Computed values

| Compound | Space group | Functional | Calculated minimum direct band gap [eV] |
|---|---|---|---|
| KMn(PO4)2 | P-1 | HSE06 | 1.09 |